tetragonal Ba2Au2In (space group P4/mbm) by r2SCAN meta-GGA → Fermi-level density of states g(EF) in the presence of SOC 0.66 per eV per atom
rhombohedral NaSn2As2 (space group R-3m), ε = +1.5% along [1-100], all other strain components zero by PET-MAD-S 1.6 (machine-learned potential) → energy relative to the unstrained structure 1.310 meV atom⁻¹, tension-positive uniaxial stress 1.075 GPa
rhombohedral ordered HfGa0.5Al1.5 (space group R-3m) by r2SCAN meta-GGA → formation energy -0.51 eV/atom
Ca2Hf3O8 (space group C2/m), +1.5% shear strain between [100] and [010] by MACE-MPA-0 (machine-learned potential) → energy relative to the unstrained structure 0.308 meV atom⁻¹, tangential stress 0.458 GPa